DFT results

When BaFeF$_4$ [Cmc2$_1$, orthorhombic] is calculated with DFT (PBEsol), the cell volume V is 355.2 Å³ and the number of atoms in the cell is 24.
When Sc$_2$NbVO$_8$ [Amm2, orthorhombic] is calculated with DFT-LDA, the cell volume V is 311.1 Å³ and the number of atoms in the cell is 24.
When KHS [P21/m] is calculated with MACE-MPA-0 (machine-learned potential), the cell volume V is 145.3 Å³ and the number of atoms in the cell is 6.
When Mg$_8$Ni$_5$PdCu$_2$ [P2/m, monoclinic] is calculated with EAM (force field), the cell volume V (16 atoms) is 272.9 Å³.
We ran DFT (PBEsol) on MoTi$_3$CN [Amm2, orthorhombic] and found that its cell volume V (12 atoms) is 147.4 Å³.
We ran rev-vdW-DF2 on Sn$_3$Pb$_3$Se$_2$Te$_4$ [Cm, monoclinic] and found that its cell volume V is 760.1 Å³ and its number of formula units Z is 2.
We ran r2SCAN meta-GGA on BaSbTe$_3$ [P2$_1$/m, monoclinic] and found that its cell volume V (Z = 2) is 369.8 Å³.
We ran r2SCAN+U+rVV10 on Bi$_2$VO$_5$ [Cmc2$_1$, orthorhombic] and found that its cell volume V is 442.6 Å³ and its number of atoms in the cell is 32.
We ran PET-OMAD-S (machine-learned potential) on BaPbZr$_2$O$_6$ [P4/mmm, tetragonal] and found that its cell volume V (10 atoms) is 144.1 Å³.
We ran r2SCAN+D4 on ZrP2O6F2 [P-3m1] and found that its cell volume V is 151.0 Å³, its number of atoms in the cell is 11 and its volume per atom is 13.73 Å³.
When vacancy-ordered double perovskite Cs$_2$SnBr$_6$ is calculated with DFT (PBEsol), the cell volume V is 1262 Å³, the number of formula units Z is 4 and the volume per atom is 35.07 Å³.
When ilmenite-type TiSnO3 [R-3] is calculated with HSE06+D3, the cell volume V (hexagonal axes, Z = 6) is 438.0 Å³.
We ran r2SCAN meta-GGA on PtAl4Ge5 [Cmmm] and found that its cell volume V (40 atoms) is 834.0 Å³.
We ran PET-OMat-S (machine-learned potential) on Mg5In [R32] and found that its cell volume V (hexagonal axes) is 410.9 Å³ and its number of atoms in the cell is 18.
We ran r2SCAN meta-GGA on Eu$_4$In$_2$N [I4$_1$/amd, tetragonal] and found that its cell volume V is 749.6 Å³ and its number of formula units Z is 4.
We ran r2SCAN meta-GGA on BiScO$_3$ [R$\bar{3}$c, rhombohedral] and found that its cell volume V (hexagonal axes, 30 atoms) is 393.1 Å³.
When Ra$_2$SrPo$_3$ [P$\bar{3}$m1, trigonal] is calculated with DFT (PBEsol), the cell volume V is 269.3 Å³ and the number of atoms in the cell is 6.
We ran r2SCAN meta-GGA on MnPtAu$_2$ [P4/mmm, tetragonal] (remark: not the ground state) and found that its cell volume V (Z = 1) is 65.00 Å³ and its volume per atom is 16.25 Å³.
When LiMnBi [P4/nmm, tetragonal] is calculated with DFT (PBEsol) (remark: not the ground state), the cell volume V is 137.5 Å³, the number of atoms in the cell is 6 and the volume per atom is 22.91 Å³.
We ran r2SCAN meta-GGA on La$_6$MgSi$_2$ [Immm, orthorhombic] and found that its cell volume V is 1156 Å³ and its number of formula units Z is 4.
When In$_3$Ga$_2$NAs$_4$ [Cm, monoclinic] is calculated with PBEsol+D3, the cell volume V is 460.9 Å³ and the number of atoms in the cell is 20.
When fluorite-type NiSi$_2$ is calculated with GFN1-xTB (tight binding), the cell volume V (Z = 4) is 179.3 Å³ and the volume per atom is 14.94 Å³.
When ZrIn$_6$ [Fm$\bar{3}$m, cubic] is calculated with MACE-MPA-0 (machine-learned potential), the cell volume V (28 atoms) is 716.6 Å³.
When Ba$_3$MgO$_4$ [Cmcm, orthorhombic] is calculated with r2SCAN meta-GGA, the cell volume V (Z = 8) is 1181 Å³ and the volume per atom is 18.46 Å³.